Simulation summary

1. HfPdAgSn (F4̄3m, cubic): PBEsol+DMFT Sommerfeld coefficient γ 3.264 mJ/(mol K²)
2. NbCo₅ (Cmmm, orthorhombic), (1 0 0) slab, 3.6-Å-thick slab: PBEsol+DMFT Sommerfeld coefficient γ 168.90 mJ/(mol K²)
3. Ta₂VFe₃ (R3̄m, rhombohedral), +4.5% biaxial strain in (0001), no Poisson relaxation: PBEsol+DMFT Sommerfeld coefficient γ 31.176 mJ/(mol K²)
4. Heusler TiFe₂Si, (1 1 0) slab, 6.0-Å-thick slab: PBEsol+DMFT Sommerfeld coefficient γ 16.272 mJ/(mol K²)
5. Fe₄CoMn₃B₄ (Amm2, orthorhombic): PBEsol+DMFT Sommerfeld coefficient γ 147.6 mJ/(mol K²)
6. TaMo2C2 (R-3m): PBEsol+DMFT Sommerfeld coefficient γ 6.085 mJ/(mol K²)
7. Co2Cu (I4/mcm): PBEsol+DMFT Sommerfeld coefficient γ 111.48 mJ/(mol K²)
8. Sc4Mo4Sn3Ge (I4mm), on the lattice of Sc4Nb4Sn3Ge: PBEsol+DMFT Sommerfeld coefficient γ 21.31 mJ/(mol K²)